{"compound": "ZrGe2O6", "space_group": "P-31m, #162", "method": "DFT-r2SCAN", "unit cell volume [Å³]": 94.32, "number of atoms in the cell": 9, "volume per atom [Å³]": 10.48}
{"compound": "SbGaSe2Te", "space_group": "Cm", "method": "rev-vdW-DF2", "unit cell volume (20 atoms) [Å³]": 525.8}
{"compound": "Cd5Au3Rb", "space_group": "Cmcm, #63", "method": "DFT-r2SCAN", "unit cell volume [Å³]": 907.2, "number of atoms in the cell": 36}
{"compound": "hexagonal ReB2", "method": "PW91", "unit cell volume (Z = 2) [Å³]": 55.33}
{"compound": "alpha-Ti", "space_group": "P63/mmc, #194", "method": "GFN1-xTB (tight binding)", "unit cell volume (2 atoms) [Å³]": 36.52, "volume per atom [Å³]": 18.26}
{"compound": "tetragonal scheelite BiVO4", "space_group": "I41/a", "method": "DFT-r2SCAN", "unit cell volume [Å³]": 304.8, "number of atoms in the cell": 24}
{"compound": "InLaSe3", "space_group": "Pnma, #62", "method": "DFT-PBEsol", "unit cell volume (Z = 4) [Å³]": 516.6}
{"compound": "ReW2Ta", "space_group": "F-43m, #216", "method": "PBE+SOC", "unit cell volume (Z = 4) [Å³]": 258.9}
{"compound": "HoB2", "space_group": "P6/mmm", "method": "DFT-HSE06", "unit cell volume (Z = 1) [Å³]": 35.40}
{"compound": "BaI2", "space_group": "Pnma, #62", "method": "DFT (LDA)", "unit cell volume (Z = 4) [Å³]": 462.6, "volume per atom [Å³]": 38.55}
{"compound": "GaAlTe2", "space_group": "Cm, #8", "method": "rVV10", "unit cell volume [Å³]": 766.3, "number of atoms in the cell": 24}
{"compound": "Hf2SrBaO6", "space_group": "P4/mmm, #123", "method": "PET-OMat-S (machine-learned potential)", "unit cell volume [Å³]": 144.9, "number of formula units Z": 1}
{"compound": "Ta2O3F3", "space_group": "R-3m, #166", "method": "DFT-r2SCAN", "unit cell volume (hexagonal axes) [Å³]": 373.2, "number of atoms in the cell": 24}
{"compound": "AlZr2C MAX phase", "space_group": "P63/mmc, #194", "method": "DFT-PBE", "unit cell volume (Z = 2) [Å³]": 139.4, "volume per atom [Å³]": 17.42}
{"compound": "B3 AlSb", "method": "DFT-PBEsol", "unit cell volume (8 atoms) [Å³]": 234.8}
{"compound": "ZrMoCN", "space_group": "P3m1", "method": "MACE-MPA-0 (machine-learned potential)", "unit cell volume (Z = 1) [Å³]": 46.61, "volume per atom [Å³]": 11.65}